First-principles data

| compound | space group | case | functional | lowest optical phonon frequency at Γ (imaginary shown as negative) [1/cm] |
|---|---|---|---|---|
| monoclinic W2MoS6 | No. 8 | under biaxial strain of +2.4% in the (001) plane, other dimensions fixed | PET-OMat-S+D3(BJ) (machine-learned potential) | 107.7 |
| montroydite (HgO) | Pnma | - | HSE06+D3 | 36.51 |